crystal & symmetry & case & theory & remark & result \\
\hline
RbMgAuTe2 & Cmme & - & r²SCAN & - & calculated energy band gap 2.46 eV \\
ScInS$_{3}$ (scandium indium sulfide) & Cmc2$_{1}$ & substitutional Mg on the In site & r2SCAN+rVV10 with HSE06 band edges & - & zero-phonon line energy E$_{ZPL}$ for capture of an electron by the defect with charge 0 2.43 eV; relaxation energy E$_{rel}$ (electron capture, initial charge 0) 0.49 eV; average phonon energy for electron capture in charge state 0 32 meV; S (Huang–Rhys, lower bound) for e⁻ capture at q = 0 15.6; classical electron capture barrier ΔE$_{b}$ (initial charge 0) 1.91 eV; E$_{em}$ (radiative e⁻ capture, initial charge 0) 1.94 eV \\
Cu2ZnSiTe2Se2 & Fmm2 & - & r2SCAN+SOC & The undoped crystal's own electrons and holes change the coefficient by 10 μV/K or more up to 10¹⁹ per cm³ at 600 K and up to 10¹⁹ at 900 K, and the second set's often at heavier doping and lower temperature too. Those values, of which some even have their sign reversed, hang on the gap, and on giving electrons and holes the same relaxation time. r2SCAN usually makes a gap too narrow. HSE06 gives these bands a gap of 0.85 eV & intrinsic thermopower at 300 K -90 uV/K; intrinsic thermopower at 600 K -81 uV/K; intrinsic thermopower at 900 K -75 uV/K \\
SrCu$_{4}$SbP$_{2}$ & P4/mmm & (100) facet, terminated by SrCu$_{2}$Sb over Cu$_{2}$P$_{2}$ and, on the other side, terminated by Cu$_{2}$P$_{2}$ over SrCu$_{2}$Sb & r²SCAN & - & average surface formation energy 0.88 J m-2; mean direction-averaged surface stress (tensile positive) 0.5 N/m \\
Ag$_{3}$AsSe$_{4}$ & I$\bar{4}$2m & - & r2SCAN+rVV10 & - & D(E$_{F}$) 0.003 per eV per atom \\
barium orthotellurate (Ba$_{3}$TeO$_{6}$) & P$\bar{1}$ & - & derived from HSE06, and from the study of self-trapping (r2SCAN, with the carrier's self-interaction removed), with any spin-orbit correction & - & calculated energy gap, corrected for any spin-orbit coupling, minus the depth of the self-trapped electron state below the CBM 2.59 eV \\
Nb-Mo-Al compound NbMoAl$_{6}$ & P4/mmm & ε_[001] = -3%, uniaxial & optB88-vdW & - & atomic volume 15.3 Å³ per atom \\
C3H6N10O3 & P1 & - & r2SCAN+rVV10 & doubtful & CBM effective mass 6.00 m_e \\